Computed values

When VTa2GeSi5 in C2 is calculated with PET-OMat-S (machine-learned potential), the unit cell volume is 259.4 Å³ and the number of atoms in the cell is 18.

We ran r2SCAN+rVV10 on Ba3Pt4Bi4 in P-1 and found that its unit cell volume is 317.6 Å³, its number of formula units Z is 1 and its volume per atom is 28.87 Å³.

We ran GGA-PBEsol on ordered AgSn0.5Ge0.5Br3 in R3 and found that its unit cell volume (hexagonal axes, 30 atoms) is 864.2 Å³.

When C6H4BCl3N2Se in C2/m is calculated with rVV10, the unit cell volume (68 atoms) is 954.7 Å³.

We ran BEEF-vdW on TaLuSe4 in P2/c and found that its unit cell volume (12 atoms) is 303.4 Å³.

We ran r²SCAN on InSc2Cu3O6 in C2/m and found that its unit cell volume (Z = 2) is 316.1 Å³.

When Sr4Ca6PdIr3 in P1 is calculated with r²SCAN, the unit cell volume is 422.4 Å³ and the number of atoms in the cell is 14.

When Ca2RbCsSb2 in P4mm is calculated with HSE06, the unit cell volume is 256.1 Å³ and the number of formula units Z is 1.

We ran PET-OMAD-S (machine-learned potential) on Y2GeSb in Cmcm and found that its unit cell volume is 405.1 Å³ and its number of atoms in the cell is 16.

When FeVSb in F-43m is calculated with PET-OMat-S (machine-learned potential), the unit cell volume (12 atoms) is 193.9 Å³.

When RuVGe in F-43m is calculated with GGA-PBEsol, the unit cell volume is 189.4 Å³ and the number of atoms in the cell is 12.

We ran GGA-PBE on vacancy-ordered double perovskite Rb2TiCl6 in Fm-3m and found that its unit cell volume is 1071 Å³ and its number of atoms in the cell is 36.

We ran r2SCAN+rVV10 on Ge2OF4 in Cc and found that its unit cell volume is 457.2 Å³ and its number of formula units Z is 4.

When antiperovskite Sr3PbO in Pm-3m is calculated with LAK, the unit cell volume is 143.3 Å³, the number of atoms in the cell is 5 and the volume per atom is 28.67 Å³.

We ran r²SCAN on ZnPtCa in P6_3/mmc and found that its unit cell volume (6 atoms) is 124.4 Å³.

When Al4Ni3Pt in Cmmm is calculated with MACE-MPA-0 (machine-learned potential), the unit cell volume (16 atoms) is 202.9 Å³.

When ScSr2SbO6 in C2/m is calculated with r²SCAN, the unit cell volume (Z = 2) is 260.7 Å³.

We ran GGA-PBE on CsRbSr2Cl6 in Amm2 (remark: doubtful) and found that its unit cell volume is 690.3 Å³ and its number of formula units Z is 2.

We ran r²SCAN on Sc3SiTe2 in C2/m and found that its unit cell volume is 574.3 Å³ and its number of formula units Z is 4.

When PtSe2Br6 in P-1 is calculated with PET-OMat-S+D3(BJ) (machine-learned potential), the unit cell volume is 273.9 Å³, the number of formula units Z is 1 and the volume per atom is 30.44 Å³.

When ZnBa2As2 in Ibam is calculated with r2SCANh, the unit cell volume is 614.8 Å³ and the number of atoms in the cell is 20.

When cerium tantalum nitride in P4mm is calculated with r²SCAN, the unit cell volume (5 atoms) is 70.75 Å³ and the volume per atom is 14.15 Å³.

When scheelite-type lanthanum orthoarsenate is calculated with MACE-MPA-0+D3(BJ) (machine-learned potential), the unit cell volume (Z = 4) is 321.4 Å³ and the volume per atom is 13.39 Å³.

When Rb2ZrI3Br3 in R-3m is calculated with PET-OMAD-S (machine-learned potential), the unit cell volume (hexagonal axes, 54 atoms) is 2049 Å³.